Calculated properties

Task: estimate the the study of adsorption in HSE06+D4 (starting from r2SCAN+rVV10's structures) result for the hexagonal SrPd6Ga4(0001) surface [P-6m2] (slab: large).
Answer: E_ads(O) from HSE06+D4 -0.63 eV, ΔE_ads(CO) at the HSE06-D4 level -1.44 eV and ΔΔE_ads(O − CO) with the D4-corrected HSE06 hybrid functional 0.804 eV